Au3 La2 Pt2 (C2/m)
functional: DFT-r2SCAN
stiffness matrix element C44: 40.0 GPa
stiffness matrix element C55: 29.1 GPa
stiffness matrix element C66: 29.9 GPa
stiffness matrix element C15: -2.2 GPa
stiffness matrix element C25: 14.5 GPa
stiffness matrix element C35: -4.8 GPa

Ga1 Mg3 O6 Sc1 (R3m)
functional: DFT-HSE06
computed band gap: 4.40 eV

HfZrTiNi4As4 (Pm)
functional: DFT-r2SCAN
electron occupation of the 5d subshell per hafnium atom: 3.2
normalized first moment of the occupied Hf 5d projected density of states about EF: -3.33 eV
electron occupation of the 4d subshell per zirconium atom: 3.2
normalized first moment of the occupied Zr 4d projected density of states about EF: -3.08 eV
electron occupation of the 3d subshell per titanium atom: 2.9
normalized first moment of the occupied Ti 3d projected density of states about EF: -2.35 eV

Mg2TeS (R3m)
functional: DFT-HSE06
computed direct band gap: 2.36 eV

Br9 Cd2 Cs3 Mn1 (P3̄m1)
functional: DFT-HSE06
computed band gap: 2.07 eV

Ga2 In1 N3 (Cmc2₁), small hole polaron
functional: DFT-r2SCAN
remark: no self-trapped carrier was found
self-trapping energy: 0.00 eV

F1 Ga1 Te1 (Pnnm)
functional: r2SCAN+rVV10
frequency of the highest phonon mode: 609 cm-1
highest long-wavelength LO phonon frequency ωLO: 609 cm-1
arithmetic mean of the phonon frequencies: 182 cm-1
θD (from mean phonon frequency): 350 K
largest gap in the vibrational density of states (VDOS): 323 cm-1
zero-point energy: 33.9 meV atom⁻¹

Ni9 O10 Zn1 (P1̄), at 600 K
functional: r2SCAN+U
κ_lat: 9.6 W/(m K)
isotopically pure κph: 9.7 W/(m K)
phonon thermal conductivity κph in grains of size 100 nm: 6.8 W/(m K)
lattice component of thermal diffusivity: 2.3 mm²/s
CV/V: 4.26 MJ/(m³ K)
heat-capacity-weighted anharmonic phonon linewidth as a percentage of frequency: 4.2

B2 NiAl (Pm3̄m), single phosphorus impurity atom
functional: DFT-r2SCAN
remark: it replaces Al; with a chemical potential of -1.14 eV for the replaced atom
solution enthalpy referenced to the pure solute element: 0.01 eV

I2 O6 S1 (C2/c), Li interstitial defect
functional: r2SCAN+rVV10 with HSE06 band edges
remark: further charges may be stable
no-phonon line energy for hole trapping by the defect in charge state 0: 2.08 eV
relaxation energy for hole capture in charge state 0: 1.56 eV
mean energy of the phonons coupled to hole capture by a centre of charge 0: 37 meV
lower bound on the Huang–Rhys factor S for hole capture in charge state 0: 41.9
classical activation energy for non-radiative capture of a hole by the defect with charge 0: 0.04 eV

SrCaGa (C2/m)
functional: DFT-r2SCAN
E_hull: 47 meV atom⁻¹
cohesive energy Ec: 2.57 eV per atom
ρ: 3.26 g cm⁻³

Co3 In2 Ta1 (P4/mmm)
functional: DFT-r2SCAN
electronic density of states N(EF) with SO coupling: 0.33 per eV per atom

Np2 O7 Sr2 (P2₁/m)
functional: DFT-r2SCAN
E_hull: 0.0 meV atom⁻¹
cohesive energy Ec: 6.34 eV per atom
ρ: 7.42 g cm⁻³
heat of formation with spin-orbit effects included: -3.441 eV per atom

dimorphite (As₄S₃) (Pnma)
functional: PBE+D3
isotropic shear modulus: 7.27 GPa
polycrystalline elastic modulus E: 18.2 GPa
isotropic Poisson ratio ν: 0.252
single-crystal elastic constant C11: 22.0 GPa
single-crystal elastic constant C12: 8.6 GPa
single-crystal elastic constant C13: 7.7 GPa

ordered Ba₀.₅Sr₀.₅CuSF (P4mm)
functional: BEEF-vdW
single-crystal elastic constant C13: 41.31 GPa
single-crystal elastic constant C33: 83.32 GPa
single-crystal elastic constant C44: 31.17 GPa
VRH Poisson's ratio: 0.292
aggregate compressional wave velocity VP: 4.291 km s⁻¹
vt (polycrystal): 2.326 km s⁻¹

Ag1 As1 Cu1 S4 (I4̄)
functional: DFT-r2SCAN
silver 4d density of states at the Fermi energy per eV per silver atom: 0.45
copper 3d density of states at the Fermi energy per eV per copper atom: 0.91
arsenic 4s density of states at the Fermi energy per eV per arsenic atom: 0.012
arsenic 4p density of states at the Fermi energy per eV per arsenic atom: 0.028
sulfur 3p density of states at the Fermi energy per eV per sulfur atom: 0.68